## Hf3Co2Si3 (hafnium cobalt silicide) [#63]
r2SCAN with spin–orbit coupling results
magnetic polarization J (spin only): 0.13 T

## SnSTe [#24], -1% uniaxial deformation along [100]
DFT (PBEsol) results
lowest Γ-point phonon frequency excluding acoustic modes (imaginary reported as negative): -26.09 1/cm

## KLi6TaO6 [R-3m]
DFT (r2SCAN) results
average Bader volume of K: 17.6 Å3
average Bader volume of Li: 2.9 Å3
average Bader volume of Ta: 9.1 Å3
average Bader volume of O: 15.9 Å3

## Na2MnHf2Se6 (sodium manganese hafnium selenide) [#12]
r2SCAN+rVV10 results
θCW: -22 K

## SrTcO3 (strontium technetium oxide) [#74]
DFT (r2SCAN) results
average Bader volume of Sr: 15.6 Å3
average Bader volume of Tc: 10.2 Å3
average Bader volume of O: 12.0 Å3

## Cs2KAl3F12 (cesium potassium aluminum fluoride) [#166]
DFT (r2SCAN) results
hull distance: 0.0 meV per atom
E_coh per atom: 4.97 eV per atom
ρ: 3.77 g/cm3

## MgHf2Ru5B2 (magnesium hafnium ruthenium boride) [#127]
DFT (r2SCAN) results
lightness (L*): 73
CIELAB a*: 0.00
b*: -2
CIELAB chroma C*: 2

## intermetallic VPd6Zn5 [#65]
DFT (r2SCAN) results
largest sphere-integrated spin magnetic moment: 2.12 μB

## Al2BAs3 [#119], at the lattice parameters of Al2BP3
hybrid DFT (HSE06) results
calculated minimum vertical band gap: 1.501 eV

## U3O8 [Cmcm]
r2SCAN+U results
single-crystal elastic constant C11: 260 GPa
single-crystal elastic constant C12: 151 GPa
single-crystal elastic constant C13: -0.6 GPa
single-crystal elastic constant C22: 386 GPa
single-crystal elastic constant C23: 28.1 GPa
single-crystal elastic constant C33: 418 GPa

## GeAs2Se4 [#166]
r2SCAN+D4 results
ρ: 5.61 g/cm3
E_hull (compound itself excluded from the hull): 84 meV per atom

## beryllium iodide [#142]
rev-vdW-DF2 results
E_form: -0.57 eV per atom
experimental value: BeI2 (phase not stated): formation enthalpy -192.5 kJ/mol, or -0.665 eV/atom (298.15 K)

## intermetallic Mg2Ag7Al2 [#44]
DFT (r2SCAN) results
average interband dielectric loss factor ε″ over the 800–2500 nm band: 44

## intermetallic HfAuZn2 [#216]
DFT (LDA) results
E_form: -0.32 eV per atom

## La4Ge3 (lanthanum germanide) [#220], electron transport
HSE06 with spin–orbit coupling results
thermopower S with 1e+18 carriers/cm³ at 300 K: -27 uV/K
thermopower S with 1e+19 carriers/cm³ at 300 K: -47 uV/K
thermopower S with 1e+20 carriers/cm³ at 300 K: -75 uV/K
thermopower S with 1e+21 carriers/cm³ at 300 K: -54 uV/K

## Na2CuAlAs2 [Ibam]
DFT (r2SCAN) results
electron DOS mass mde: 0.14 m_e
Nc at 300 K: 1.3e+18 cm^-3
energy separation to the next conduction band: 0.38 eV
mh*: 0.42 m_e
hole density-of-states effective mass: 0.60 m_e
effective density of states for holes at T = 300 K: 1.2e+19 cm^-3